Computed values

According to r²SCAN and r²SCAN+rVV10, SrCl2·6H2O (P321, no. 150) (remark: signs depend on the cell's orientation) has an ionic contribution to the electro-optic coefficient r11 of -0.63 pm/V and an ionic contribution to the electro-optic coefficient r41 of 0.67 pm/V. According to EAM (force field), PtPd3Ni4 (I4/mmm) has an elastic stiffness coefficient c44 of 84.63 GPa, a Poisson's ratio (Hill) of 0.358, a polycrystalline P-wave velocity of 4.473 km s⁻¹, a transverse acoustic velocity vT in polycrystalline form of 2.101 km s⁻¹ and a Debye temperature from elastic constants of 300.1 K. According to r²SCAN+U, Ni2Ge3O8 (C2/m, no. 12) has a vibrational Helmholtz free energy at 50 K of 77 meV atom⁻¹, a vibrational Helmholtz free energy at 100 K of 76 meV atom⁻¹, a vibrational Helmholtz free energy at 200 K of 70 meV atom⁻¹, a vibrational Helmholtz free energy at 298 K of 57 meV atom⁻¹, a vibrational Helmholtz free energy at 600 K of -16 meV atom⁻¹ and a vibrational Helmholtz free energy at 1000 K of -166 meV atom⁻¹. According to DFT-r2SCAN, HfTaSb (I4/mmm) has an ε″ (interband, 3 eV) of 14 and an ε″ (interband, 5 eV) of 14.